film of Fm-3m HfC(100) on F-43m CuI(110) by r²SCAN+rVV10 → shortest interatomic distance across the interface 1.91 angstrom, interface dipole potential -0.712 eV